monoclinic cesium lithium cadmium oxide (CsLiCd3O4) (Cm); MACE-MPA-0 (machine-learned potential); cell volume V (18 atoms) 305.1 Å³
In3Ga5N5As3 (Pmm2); DFT (PBEsol); cell volume (16 atoms) 265.1 Å³; volume per atom 16.57 Å³
trigonal Zn2Cu6Os6Ru3NiH2 (P3m1); DFT (r2SCAN); cell volume 239.6 Å³; number of formula units Z 1
tetragonal NiBe2 intermetallic (I4/mmm); DFT (r2SCAN); cell volume V 50.82 Å³; number of atoms in the cell 6
rhombohedral beryllium cadmium zinc telluride (Be3CdZn3Te7) (R3m); DFT (r2SCAN); unit cell volume (hexagonal axes) 1130 Å³; number of formula units Z 3
orthorhombic IrCoZn6 intermetallic (Pmm2); DFT (r2SCAN); unit cell volume (Z = 1) 104.7 Å³
rhombohedral magnesium yttrium hafnium oxide (MgY2HfO6) (R-3); hybrid DFT (HSE06); cell volume V (hexagonal axes, Z = 3) 378.9 Å³
Ti2TaC3 (P-3m1); MS0; unit cell volume 62.83 Å³; number of formula units Z 1
cubic potassium silver bismuth chloride (K2AgBiCl6) (Fm-3m); r²SCAN+rVV10; unit-cell volume 1200 Å³; number of atoms in the cell 40; volume per atom 30.01 Å³
monoclinic Au2Y6TeSe3 (C2/m); r²SCAN+rVV10; unit cell volume 606.0 Å³; number of atoms in the cell 24
trigonal mercury bismuth arsenide (HgBiAs) (P3m1); DFT (r2SCAN); unit-cell volume (3 atoms) 87.63 Å³
monoclinic niobium tin telluride (Nb2SnTe6) (C2/m); r²SCAN+rVV10; cell volume V 522.9 Å³; number of formula units Z 2; volume per atom 29.05 Å³
orthorhombic MoWCSi (Pmm2); PET-OMat-S (machine-learned potential); cell volume V (4 atoms) 52.60 Å³
monoclinic lutetium vanadium manganese carbide (Lu2VMnC3) (Cm); DFT (r2SCAN); conventional cell volume (14 atoms) 182.7 Å³
orthorhombic thallium niobium selenide (TlNbSe3) (P2_12_12_1); r²SCAN+rVV10; cell volume V 511.8 Å³; number of atoms in the cell 20; volume per atom 25.59 Å³
BaGd2PtO5 (P4/mbm); DFT (r2SCAN); unit cell volume (Z = 2) 259.2 Å³; volume per atom 14.40 Å³